Ni14AlSi [P4/mmm] was studied in r2SCAN meta-GGA, where its conventional cell volume equals 170.1 Å³, its number of atoms in the cell equals 16 and its volume per atom equals 10.63 Å³.